Computed values

## Pd4Au3Bi (I4/mmm)
r2SCAN results
total DOS at the Fermi energy calculated with SOC: 0.39 per eV per atom

## Cu2Au7Al2 (C2/m)
r2SCAN results
total DOS at the Fermi energy calculated with SOC: 0.30 per eV per atom

## orthorhombic Mo₂Sc₅C₇ (Cmmm)
r2SCAN results
wavelength at the reflectance minimum: 700 nm
reflectivity at the dip wavelength: 39 %

## antiperovskite InSc₃N (Pm-3m), -3% uniaxial strain parallel to [111]
HSE06 results
min. optical phonon freq. at Γ (imag. as negative): 154.7 1/cm

## monoclinic Mg₃Ba₂Ge₄ (C2/m)
r2SCAN results
remark: metallic, and in good metals electrons carry most of the heat
Pugh's ratio B/G: 1.35
longitudinal speed of sound: 4.49 km/s
transverse acoustic velocity: 2.74 km/s
Debye-averaged speed of sound: 3.03 km/s
T_D: 307 K
minimum phonon thermal conductivity: 0.64 W m-1 K-1

## 2H-vanadium disulfide (0001) (P6₃/mmc), terminated by S over V
r2SCAN+rVV10 results
local magnetic moment of the topmost V atoms: 0.92 Bohr magnetons

## rhombohedral CdSb₂Se₂S₂ (R-3m)
r2SCAN+rVV10 results
theoretical minimum direct band gap: 0.52 eV

## K2HgGeBr6 (R3)
r2SCAN+rVV10 shifted to the HSE06 gap results
n_⊥c (λ = 589 nm): 4.23
refractive index for 589 nm light polarised parallel to the c-axis: 3.80

## tetragonal NbTaO₅ (P4/nmm)
MACE-MPA-0 (machine-learned potential) results
V/N: 15 Å³/atom

## pekovite (SrSi₂B₂O₈)
r2SCAN results
heat capacity per unit mass at room temperature: 0.637 kJ/(kg K)

## tetragonal RhNi₆Co (P4/mmm)
r2SCAN results
incompressibility: 219 GPa

## hexagonal Al₅W (P6₃22), Ba incorporated on the W sublattice, site fraction 1/8
vdW-DF3-opt2 results
ΔE_sub: 5.0 eV

## orthorhombic WIrO₅ (Amm2), N incorporated on the O sublattice (next to 2 Ir and 1 W), site fraction 1/20
PBEsol results
remark: doubtful
ΔE_sub: 2.4 eV

## hexagonal CoLa₃SiS₇ (P6₃)
r2SCAN and HSE06 results
ε_s: 16

## orthorhombic Cu₅Au₃ (Cmmm), +2.4% biaxial strain parallel to (001), zero out-of-plane strain
LDA results
density of states within about 0.2 eV of the Fermi energy: 0.297 states/eV per atom

## cubic Cs₂LiCoC₆N₆ (Fm-3m)
HSE06 results
high-frequency dielectric constant: 2.55
n: 1.60
birefringence Δn: 0.000
reflectance R (hν < E_g): 0.053
electronic polarizability: 23.3 Å³ per formula unit

## tetragonal GaMnSi (I4/mmm)
PET-OMat-S (machine-learned potential) results
remark: without LO-TO splitting
highest phonon wavenumber at q = 0 (without LO–TO splitting): 432 1/cm

## tetragonal ZnLi₂SiS₄ (100) (I-4), 11.1-Å-thick slab
r2SCAN results
surface electron affinity: 3.2 eV

## orthorhombic V₂MgO₅ (Cmcm)
r2SCAN results
maximum first-shell Mg–neighbour separation r_max: 2.278 Å

## zinc-blende gallium arsenide (F-43m), complex formed by a vacancy on the As sublattice and Si incorporated on the As sublattice
HSE06 results
μ_spin(q = +2): 0 Bohr magnetons
μ_spin(q = 0): 0 Bohr magnetons
μ_spin(q = -2): 0 Bohr magnetons

## Nb20WO53 (P4/m)
r2SCAN results
V/N: 15 Å³/atom

## tetragonal SnCuSeF (P4/nmm), n-type carriers
HSE06 with spin–orbit coupling results
maximum PF/τ at room temperature with a Seebeck coefficient of at least 100 μV/K in magnitude: 13 ×10¹⁰ W/(m K² s)

## rhombohedral Cd₅S₄Te (R3m)
PBEsol results
incompressibility: 55 GPa

## tetragonal SnNi₄Sr₂As₃ (P-4m2)
r2SCAN results
R(450 nm): 28 %
R(550 nm): 42 %
R(633 nm): 51 %
R(650 nm): 52 %